Computed values

[r²SCAN with spin–orbit coupling] MgMo₃S₄ in No. 2, n-type conduction (remark: The undoped crystal's own electrons and holes change the coefficient by 10 μV/K or more up to 10¹⁸ per cm³ at 900 K, and the second set's often at heavier doping and lower temperature too. Those values hang on the gap, and on giving electrons and holes the same relaxation time. r2SCAN usually makes a gap too narrow. HSE06 gives these bands a gap of 1.89 eV): highest power factor over relaxation time (300 K) = 19 ×10¹⁰ W/(m K² s), highest power factor over relaxation time (600 K) = 28 ×10¹⁰ W/(m K² s), highest power factor over relaxation time (900 K) = 31 ×10¹⁰ W/(m K² s)
[PBEsol] TmZn₂ in No. 74: density of states within about 0.4 eV of the Fermi level = 2.835 states/eV per atom, spin polarisation near the Fermi level = -77.78 %, largest spin moment on one atom = 1.330 μB